AMSET without the carriers' screening of phonons (r²SCAN's bands fitted to HSE06's, with spin-orbit coupling) run on monoclinic As3 Bi1 Cd2 Si2 (C2) finished: fraction of electron scattering due to polar phonons in the pure crystal at 300 K = 96 %, n-type power factor anisotropy at 300 K (AMSET, best-axis peak over worst-axis value at the same doping) = 1.4, AMSET-calculated best-axis power factor (PF) at 300 K, maximized over electron concentration = 9.4 μW/(cm K²), electrical conductivity σ calculated with AMSET for 10¹⁹ cm⁻³ electron doping at 300 K = 1837 S/cm, electron mobility at n = 10¹⁹ cm⁻³ and 300 K (AMSET) = 1147 cm²/(V s)